Computed values

We ran SevenNet-0 (machine-learned potential) on TaV2ZrN4 (P2/m) and found that its conventional cell volume is 80.91 Å³ and its number of formula units Z is 1. We ran DFT (PBEsol) on Be2Hg2SeS3 (Pm) and found that its conventional cell volume (8 atoms) is 157.6 Å³. When InScY2N (P4/mmm) is calculated with AM05, the conventional cell volume is 101.7 Å³ and the number of formula units Z is 1. We ran DFT (PBE) on Bi2DyO4Br (P4/mmm) and found that its conventional cell volume is 143.4 Å³ and its number of atoms in the cell is 8. We ran r2SCAN+D3(BJ) on AgMgS2O6 (C2/m) and found that its conventional cell volume (Z = 2) is 261.6 Å³. When cubic potassium calcium fluoride is calculated with r2SCAN meta-GGA, the conventional cell volume is 86.38 Å³ and the number of atoms in the cell is 5. We ran HSE06 hybrid DFT on AgLiCs2Br3Cl (P4mm) and found that its conventional cell volume (8 atoms) is 278.1 Å³. When Cs2P2S5O (Imm2) is calculated with r2SCAN meta-GGA, the conventional cell volume is 620.8 Å³, the number of formula units Z is 2 and the volume per atom is 31.04 Å³. We ran r2SCAN meta-GGA on NiBa4SbO8 (Cmmm) and found that its conventional cell volume is 434.6 Å³ and its number of atoms in the cell is 28. When chalcopyrite AgInSe2 (I-42d) is calculated with r2SCAN+rVV10, the conventional cell volume (16 atoms) is 441.6 Å³. When SnNbTa2Se8 (Pmm2) is calculated with rev-vdW-DF2, the conventional cell volume is 280.7 Å³, the number of atoms in the cell is 12 and the volume per atom is 23.39 Å³. We ran HSE06+D3 on 2H β-gallium selenide and found that its conventional cell volume (Z = 4) is 189.4 Å³. When Zn2AuPdSr2 (Pmc2_1) is calculated with r2SCAN meta-GGA, the conventional cell volume (12 atoms) is 274.8 Å³. When Sr3ScB3O9 (R-3) is calculated with r2SCAN meta-GGA, the conventional cell volume (hexagonal axes) is 1169 Å³ and the number of formula units Z is 6. We ran r2SCAN+rVV10 on CuAuZn4 (P4/mmm) and found that its conventional cell volume is 82.90 Å³ and its number of atoms in the cell is 6. When Cu2HfP2 (P-3m1) is calculated with PET-MAD-S 1.6 (machine-learned potential), the conventional cell volume is 76.00 Å³, the number of formula units Z is 1 and the volume per atom is 15.20 Å³. When CrLiNaO4 (Cmcm) is calculated with DFT (PBE), the conventional cell volume (Z = 4) is 365.4 Å³. We ran r2SCAN+rVV10 on In2PAs (P3m1) and found that its conventional cell volume is 321.2 Å³ and its number of formula units Z is 3. When chrysene (C18H12) is calculated with r2SCAN+D3(BJ), the conventional cell volume (Z = 4) is 1101 Å³ and the volume per atom is 9.175 Å³. When hexagonal iron germanide (P6/mmm) is calculated with PET-OMat-S (machine-learned potential), the conventional cell volume (Z = 3) is 86.43 Å³ and the volume per atom is 14.41 Å³. We ran BEEF-vdW on ZnCd2PbSe4 (Pm) and found that its conventional cell volume (Z = 1) is 245.2 Å³ and its volume per atom is 30.65 Å³. When AlBP2 (P-6m2) is calculated with PBE+D3(BJ), the conventional cell volume is 78.03 Å³ and the number of formula units Z is 1. When Pb9Hf (P4/mmm) is calculated with r2SCAN+rVV10, the conventional cell volume is 290.5 Å³, the number of formula units Z is 1 and the volume per atom is 29.05 Å³. We ran r2SCAN meta-GGA on NiCo6Fe (Amm2) and found that its conventional cell volume is 172.8 Å³, its number of formula units Z is 2 and its volume per atom is 10.80 Å³. We ran r2SCAN meta-GGA on TlSbSe2 (C2/c) and found that its conventional cell volume (16 atoms) is 499.5 Å³. We ran r2SCAN+D3(BJ) on VHfSe2Te2 (P3m1) and found that its conventional cell volume is 305.8 Å³, its number of atoms in the cell is 12 and its volume per atom is 25.48 Å³. We ran r2SCAN meta-GGA on CoCu3 (Cmmm) and found that its conventional cell volume (Z = 2) is 91.55 Å³ and its volume per atom is 11.44 Å³. When Pt3Cs2Se4 (Fmmm) is calculated with r2SCAN meta-GGA, the conventional cell volume (36 atoms) is 1078 Å³. We ran r2SCAN+rVV10 on HoGdH2I4 (P-6m2) and found that its conventional cell volume (8 atoms) is 212.3 Å³ and its volume per atom is 26.54 Å³. When Ba4LiB3N6 (Im-3m) is calculated with SevenNet-l3i5 (machine-learned potential), the conventional cell volume (Z = 2) is 497.8 Å³ and the volume per atom is 17.78 Å³. When AlAgPdHf (P-42m) is calculated with MACE-MPA-0 (machine-learned potential), the conventional cell volume (16 atoms) is 276.3 Å³. When Al4Ag2PtIr (P4mm) is calculated with HSE06 hybrid DFT, the conventional cell volume (8 atoms) is 121.6 Å³ and the volume per atom is 15.20 Å³.